According to GGA-PBE, SnTe2 in Fd-3m has a unit-cell volume (Z = 16) of 1622 Å³.
At the vdW-DF2 level, HfTi$_5$C$_2$N$_2$ in #5 shows a conventional cell volume (20 atoms) of 256.8 Å³.
According to PET-OMAD-S (machine-learned potential), TiPtSiGe in #31 has a unit cell volume of 125.8 Å³ and a number of formula units Z of 2.
At the r²SCAN level, K3RbAuBr2Cl in Pm shows a cell volume V (Z = 1) of 291.3 Å³.
According to r2SCAN+rVV10, MgZn3S2Se2 in Pm has a cell volume V of 173.3 Å³, a number of atoms in the cell of 8 and a volume per atom of 21.66 Å³.
According to PET-OMAD-S+D3(BJ) (machine-learned potential), AlGa$_3$S$_3$Se in #8 has a cell volume of 335.7 Å³ and a number of formula units Z of 2.
At the HSE level, Be$_3$Zn$_4$S$_5$Se$_2$ in #160 shows a cell volume (hexagonal axes) of 773.3 Å³, a number of formula units Z of 3 and a volume per atom of 18.41 Å³.
According to PBE+U, KNaFeF$_5$ in #12 has a volume of the conventional unit cell of 473.3 Å³ and a number of formula units Z of 4.
According to r2SCAN+rVV10, RbCuNpSe3 in Cmcm has a cell volume V (24 atoms) of 650.9 Å³.
At the GGA-PBEsol level, CuK₂RbSe₂ in I4/mmm, No. 139 shows a volume of the conventional unit cell of 448.3 Å³ and a number of formula units Z of 2.
At the GGA-PBEsol level, Ba$_2$Co$_3$O$_5$ in #71 shows a volume of the unit cell of 261.5 Å³ and a number of formula units Z of 2.
According to r²SCAN, CsNaSb in #139 has a volume of the conventional unit cell (Z = 4) of 506.3 Å³ and a volume per atom of 42.19 Å³.